We ran DFT-r2SCAN on Y3IrO7 in Cmcm, #63 and found that its theoretical band gap is 0.48 eV.